r²SCAN shifted to the HSE06 gap gives K2HgSn in Cmcm a RI at 589 nm (along a) of 2.15, a refractive index at 589 nm for light polarized along b of 5.34 and a real part of the refractive index for E ∥ c at 589 nm of 4.72.
r²SCAN+rVV10 shifted to the HSE06 gap predicts that C12H11N3 in P21 has a n (λ = 589 nm, E nearly ⊥ ab) of 1.92, a 589 nm refractive index along an indicatrix axis inclined at 4° to a of 2.09 and a refractive index at 589 nm for light polarized along b of 2.22.
r²SCAN shifted to the HSE06 gap predicts that TbCoH4 in Cmcm has a RI at 589 nm (along a) of 3.29, a refractive index at 589 nm for light polarized along b of 3.48 and a real part of the refractive index for E ∥ c at 589 nm of 3.59.
r²SCAN+rVV10 shifted to the HSE06 gap predicts that K3LuAs2 in Ibam has a RI at 589 nm (along a) of 2.62, a refractive index at 589 nm for light polarized along b of 2.68 and a real part of the refractive index for E ∥ c at 589 nm of 2.82.
r²SCAN+rVV10 shifted to the HSE06 gap predicts that C14H4N4O2S2 in P21/c has a 589 nm refractive index along an indicatrix axis inclined at 26° to a of 1.84, a n at 589 nm along the indicatrix axis 36° from the crystallographic c axis of 2.59 and a refractive index at 589 nm for light polarized along b of 2.80.
r²SCAN shifted to the HSE06 gap gives Na3TiF7 in Cm a 589 nm refractive index along an indicatrix axis inclined at 26° to a of 1.47, a refractive index at 589 nm for light polarized along b of 1.49 and a n at 589 nm along the indicatrix axis 59° from the crystallographic c axis of 1.49.
r²SCAN+rVV10 shifted to the HSE06 gap gives Cs4SeF2 in Cmcm a RI at 589 nm (along a) of 1.87, a refractive index at 589 nm for light polarized along b of 1.90 and a real part of the refractive index for E ∥ c at 589 nm of 1.87.
r²SCAN+rVV10 shifted to the HSE06 gap predicts that (NH4)4HgBr6 in P4/mnc has a refractive index at 589 nm (E ⊥ c) of 1.84 and a real part of the refractive index for E ∥ c at 589 nm of 1.96.
r²SCAN shifted to the HSE06 gap gives Cu2MnGeTe2S2 in Fmm2 a RI at 589 nm (along a) of 2.96, a refractive index at 589 nm for light polarized along b of 3.39 and a real part of the refractive index for E ∥ c at 589 nm of 3.44.
r²SCAN+rVV10 shifted to the HSE06 gap gives RbLaSiSe4 in P21 a n (λ = 589 nm, E nearly ⊥ ab) of 2.36, a refractive index at 589 nm for light polarized along b of 2.45 and a 589 nm refractive index along an indicatrix axis inclined at 9° to a of 2.48.
r²SCAN+rVV10 shifted to the HSE06 gap predicts that Na3La2PuTe6 in C2/m has a refractive index at 589 nm normal to the ab plane of 2.53, a refractive index at 589 nm for light polarized along b of 2.76 and a RI at 589 nm (along a) of 2.76.
r²SCAN+U shifted to the HSE06 gap gives LiNbO3-type FeScO3 a refractive index at 589 nm (E ⊥ c) of 2.27 and a real part of the refractive index for E ∥ c at 589 nm of 2.20.
r²SCAN+rVV10 shifted to the HSE06 gap gives C12H8AgN2O4 in P21/c a 589 nm refractive index along an indicatrix axis inclined at 4° to a of 1.87, a refractive index at 589 nm for light polarized along b of 1.93 and a n (λ = 589 nm, E nearly ⊥ ab) of 2.49.
r²SCAN+rVV10 shifted to the HSE06 gap gives C4H5CdN3O6 in P21/c a RI at 589 nm (along a) of 1.57, a refractive index at 589 nm for light polarized along b of 1.70 and a refractive index at 589 nm normal to the ab plane of 1.82.
r²SCAN+rVV10 shifted to the HSE06 gap predicts that PdSO4 in Cc has a refractive index at 589 nm normal to the ab plane of 1.70, a RI at 589 nm (along a) of 2.05 and a refractive index at 589 nm for light polarized along b of 2.05.
r²SCAN+U shifted to the HSE06 gap gives BiFe2ScO6 in R3 a refractive index at 589 nm (E ⊥ c) of 2.52 and a real part of the refractive index for E ∥ c at 589 nm of 2.43.
r²SCAN+rVV10 shifted to the HSE06 gap predicts that CdH2SeBr2 in Cmc21 has a RI at 589 nm (along a) of 2.02, a refractive index at 589 nm for light polarized along b of 1.98 and a real part of the refractive index for E ∥ c at 589 nm of 2.07.
r²SCAN shifted to the HSE06 gap gives TlBa2Nb3O10 in P4/mmm a refractive index at 589 nm (E ⊥ c) of 2.20 and a real part of the refractive index for E ∥ c at 589 nm of 2.22.
r²SCAN shifted to the HSE06 gap predicts that RhPTe in Pca21 has a RI at 589 nm (along a) of 5.77, a refractive index at 589 nm for light polarized along b of 5.56 and a real part of the refractive index for E ∥ c at 589 nm of 5.54.
r²SCAN+rVV10 shifted to the HSE06 gap predicts that P2N7H12Cl in P-1 has a principal refractive index at 589 nm (39° from b) of 1.63, a n at 589 nm along the indicatrix axis 25° from the crystallographic c axis of 1.66 and a principal refractive index at 589 nm (56° from b) of 1.70.
r²SCAN shifted to the HSE06 gap + spin-orbit coupling gives Sb2Te2S in Pnma a RI at 589 nm (along a) of 5.01, a refractive index at 589 nm for light polarized along b of 1.94 and a real part of the refractive index for E ∥ c at 589 nm of 4.10.
r²SCAN+U shifted to the HSE06 gap gives RbW3Cl9 in P-3 a refractive index at 589 nm (E ⊥ c) of 2.47 and a real part of the refractive index for E ∥ c at 589 nm of 2.45.
r²SCAN+rVV10 shifted to the HSE06 gap gives NaBa4Ge3S10Cl in P63 a refractive index at 589 nm (E ⊥ c) of 2.24 and a real part of the refractive index for E ∥ c at 589 nm of 2.27.
r²SCAN shifted to the HSE06 gap predicts that Tl2Ag2TeS4 in C2/m has a n at 589 nm along the indicatrix axis 7° from the crystallographic c axis of 4.01, a refractive index at 589 nm for light polarized along b of 4.69 and a refractive index (589 nm, nearly ⊥ bc plane) of 5.26.